DFT results

Task: estimate the DFT-PBEsol result for MgPb2Se3 (P-3m1).
Answer: lowest optical phonon at the zone centre (negative if imaginary) 50.86 cm⁻¹, mean lattice thermal conductivity at 300 K 1.187 W/(m K), lattice thermal conductivity across the c axis at 300 K 1.089 W/(m K), lattice thermal conductivity along the c axis at 300 K 1.384 W/(m K) and mean lattice thermal conductivity at 300 K with a single isotope of each element 1.190 W/(m K)

Task: estimate the DFT-PBEsol result for tetragonal BaSnN2 (I-42d).
Answer: lowest optical phonon at the zone centre (negative if imaginary) 97.27 cm⁻¹, mean electronic relative permittivity 6.996 and long-wavelength refractive index (mean over directions) 2.645

Task: estimate the PET-MAD-S 1.6+D3(BJ) (machine-learned potential) result for triclinic HgGaCl4 (P-1).
Answer: lowest optical phonon at the zone centre (negative if imaginary) 29.79 cm⁻¹

Q: What does DFT-PBEsol give for MgCdInBi (Pmmm) (-2.4% uniaxial strain along [001], other dimensions held)?
A: The lowest optical phonon at the zone centre (negative if imaginary) is 16.63 cm⁻¹.

Task: estimate the SevenNet-l3i5 (machine-learned potential) result for hexagonal FeCo7 (P-6m2).
Answer: lowest optical phonon at the zone centre (negative if imaginary) 86.20 cm⁻¹

Q: What does PET-OMat-S (machine-learned potential) give for Hf2W (C2/m)?
A: The lowest optical phonon at the zone centre (negative if imaginary) is 62.67 cm⁻¹.

Q: What does PET-MAD-S 1.6 (machine-learned potential) give for AlB2-type HfB2 (P6/mmm) ((10-10) biaxial strain, ε = +1.5%)?
A: The lowest optical phonon at the zone centre (negative if imaginary) is 396.5 cm⁻¹.

Q: What does PET-OMAD-S (machine-learned potential) give for cubic AlTe (Fm-3m) (+1.5% uniaxial strain parallel to [001])?
A: The lowest optical phonon at the zone centre (negative if imaginary) is 126.1 cm⁻¹.

Q: What does DFT (r2SCAN) give for orthorhombic BaCdPt2In (F222)?
A: The lowest optical phonon at the zone centre (negative if imaginary) is 70.72 cm⁻¹.

Task: estimate the DFT-PBEsol result for CaPdCl5 (C2/c).
Answer: lowest optical phonon at the zone centre (negative if imaginary) -64.99 cm⁻¹

Task: estimate the DFT (r2SCAN) result for tetragonal Ni4Zn3Al (I4/mmm) (at a pressure of 2.5 GPa).
Answer: lowest optical phonon at the zone centre (negative if imaginary) 168.2 cm⁻¹

Task: estimate the DFT-PBEsol result for orthorhombic SeO2 (P2_12_12_1).
Answer: lowest optical phonon at the zone centre (negative if imaginary) 52.27 cm⁻¹

Q: What does DFT (r2SCAN) give for thortveitite-type In2Ge2O7 (C2/m) (+1.5% biaxial strain in the (001) plane)?
A: The lowest optical phonon at the zone centre (negative if imaginary) is 36.94 cm⁻¹, the mean electronic relative permittivity is 3.612 and the long-wavelength refractive index (mean over directions) is 1.900.

Task: estimate the r2SCAN+D3(BJ) result for monoclinic PdSnTe4 (C2/m).
Answer: lowest optical phonon at the zone centre (negative if imaginary) 55.10 cm⁻¹

Task: estimate the rVV10 result for PtMnS4 (P2/m) (remark: not the ground state).
Answer: lowest optical phonon at the zone centre (negative if imaginary) 109.6 cm⁻¹

Task: estimate the SevenNet-l3i5 (machine-learned potential) result for AuBiF4 (I41/amd).
Answer: lowest optical phonon at the zone centre (negative if imaginary) -54.96 cm⁻¹